{"formula": "Al2 Au1 Cu1 O4", "sg": "P-6m2", "xc": "r²SCAN", "cell volume V [Å³]": 84.24, "number of atoms in the cell": 8}
{"formula": "Fe1 O6 Sb1 Zr1", "sg": "P312", "xc": "r²SCAN+U", "conventional cell volume (9 atoms) [Å³]": 104.1, "volume per atom [Å³]": 11.57}
{"formula": "Ag2 Si1 Te3", "sg": "Cm", "xc": "GGA-PBEsol", "cell volume V (12 atoms) [Å³]": 353.6}
{"formula": "Ag1 In3 P2 Te2", "sg": "P-4m2", "xc": "r²SCAN+rVV10", "unit-cell volume [Å³]": 233.6, "number of atoms in the cell": 8}
{"formula": "NaLiSe", "sg": "Pnma", "xc": "r²SCANh", "volume of the conventional unit cell [Å³]": 233.0, "number of atoms in the cell": 12, "volume per atom [Å³]": 19.42}
{"formula": "PbHgO2", "sg": "R-3m", "xc": "r²SCAN+rVV10", "cell volume (hexagonal axes, Z = 3) [Å³]": 242.6}
{"formula": "ordered SnHf0.5Ti0.5O3", "sg": "Amm2", "xc": "GGA-PBE", "unit cell volume (20 atoms) [Å³]": 276.9}
{"formula": "SnSi6C3", "sg": "Cm", "xc": "PET-MAD-S 1.6 (machine-learned potential)", "cell volume V (20 atoms) [Å³]": 276.3}
{"formula": "ordered PbZr0.5Ti0.5O3", "sg": "Pmm2", "xc": "GGA-PBE", "volume of the conventional unit cell [Å³]": 144.2, "number of atoms in the cell": 10, "volume per atom [Å³]": 14.42}
{"formula": "Ag2 Ge1 Hg1 Te4", "sg": "I-42m", "xc": "r²SCAN", "unit cell volume (16 atoms) [Å³]": 516.7, "volume per atom [Å³]": 32.29}
{"formula": "antimony(III) fluoride", "sg": "Ama2", "xc": "MACE-MPA-0 (a learned potential that was trained on PBE), at its own relaxed structure and not DFT's", "cell volume (16 atoms) [Å³]": 301.3, "volume per atom [Å³]": 18.83}
{"formula": "Ge3C5", "sg": "P-43m", "xc": "GGA-PBEsol", "cell volume V [Å³]": 80.85, "number of atoms in the cell": 8, "volume per atom [Å³]": 10.11}